First-principles data

When Ni2Pt (I4/mmm) is calculated with LAK, the total spin moment is 1.90 μB per formula unit.